With PBEsol, we obtain for AgGdMg2 (I4/mmm, no. 139) a volume of the unit cell of 170.8 Å³ and a number of atoms in the cell of 8.
Calculations on ZnTa3 (Pmm2, no. 25) with MACE-MPA-0 (machine-learned potential) yield a volume of the unit cell of 69.04 Å³ and a number of atoms in the cell of 4.
Calculations on CO2 (P42/mnm) with rVV10 (remark: doubtful: two programs disagree under rVV10) yield a volume of the unit cell (6 atoms) of 83.75 Å³.
Calculations on PdNiAu2Sn4 (P-3m1) with PBE yield a volume of the unit cell of 168.8 Å³ and a number of atoms in the cell of 8.
Calculations on HgCd3Se4 (R3m, no. 160) with r²SCAN yield a volume of the unit cell (hexagonal axes) of 696.6 Å³ and a number of formula units Z of 3.
With PBEsol, we obtain for GaInCu2Te4 (I-4, no. 82) a volume of the unit cell of 449.7 Å³, a number of formula units Z of 2 and a volume per atom of 28.11 Å³.
With SevenNet-l3i5+D3(BJ) (machine-learned potential), we obtain for tetradymite-type Sb2SeTe2 a volume of the unit cell (hexagonal axes) of 444.0 Å³, a number of formula units Z of 3 and a volume per atom of 29.60 Å³.
Calculations on RbAlI4O12 (C2) with MACE-MPA-0 (machine-learned potential) yield a volume of the unit cell (Z = 2) of 665.8 Å³.